First-principles data

When Mg10Si3O14F4 (Pnnm) is calculated with DFT-r2SCAN, the nearest-neighbour bond length d(Si–O) is 1.61 Å, the nearest-neighbour bond length d(Mg–F) is 1.94 Å and the nearest-neighbour bond length d(Mg–O) is 2.03 Å.
We ran DFT-r2SCAN on AlGa2Ti9 (P4/mmm) and found that its electron occupation of the 3p subshell per aluminum atom is 2.6 and its Al 3p-band center vs. EF (occupied states) is -2.51 eV.
We ran DFT-r2SCAN on La2Zn4Ge3Si (P-4m2) and found that its lightness (L*) is 81, its CIE 1976 a* coordinate is 0.00, its yellowness (b*) is 0.00 and its C* value in CIELAB color space is 0.00.
When BaNi2V2O8 (R-3) is calculated with r2SCAN+U, the mean Ba Bader volume is 24.0 Å³, the mean Ni Bader volume is 8.4 Å³, the mean V Bader volume is 7.3 Å³ and the mean O Bader volume is 13.6 Å³.